First-principles data

Task: estimate the r²SCAN result for MnPdGa4 [P42/mmc, tetragonal].
Answer: volume of the unit cell (Z = 2) 195.5 Å³

Q: What does r²SCAN+rVV10 give for Ge13As4Te2 [Fd-3m, cubic]?
A: The unit cell volume (152 atoms) is 3692 Å³.

Q: What does MACE-MPA-0 (machine-learned potential) give for V2Si [P63/mmc, hexagonal]?
A: The conventional cell volume (6 atoms) is 78.19 Å³.

Task: estimate the GGA-PBEsol result for Cs4TlF5 [C2/m, monoclinic].
Answer: unit-cell volume (Z = 2) 485.6 Å³ and volume per atom 24.28 Å³

Task: estimate the SevenNet-0 (machine-learned potential) result for Pb2BiVO6 [Amm2, orthorhombic].
Answer: unit cell volume (Z = 2) 360.4 Å³

Q: What does GGA-PBE give for Zn3SeTe2 [P-3m1, trigonal]?
A: The unit-cell volume is 134.9 Å³ and the number of atoms in the cell is 6.

Q: What does SevenNet-l3i5 (machine-learned potential) give for TiTa2NbC4 [Cm, monoclinic]?
A: The volume of the unit cell (16 atoms) is 176.6 Å³ and the volume per atom is 11.04 Å³.

Task: estimate the SevenNet-0 (machine-learned potential) result for Sc3AlN4 [P4/mmm, tetragonal].
Answer: unit-cell volume (8 atoms) 86.45 Å³ and volume per atom 10.81 Å³

Q: What does GGA-PBE give for LaRu2P2 [I4/mmm]?
A: The volume of the unit cell (10 atoms) is 177.9 Å³.

Task: estimate the r²SCAN+rVV10 result for LiVP2Se6 [C2, monoclinic].
Answer: unit cell volume (20 atoms) 455.2 Å³

Task: estimate the GGA-PBEsol result for BiTaO4 [C2/c].
Answer: unit-cell volume 313.2 Å³ and number of formula units Z 4

Task: estimate the HSE result for BaSrCo2Rh4In8 [P2/m, monoclinic].
Answer: conventional cell volume 345.2 Å³, number of formula units Z 1 and volume per atom 21.57 Å³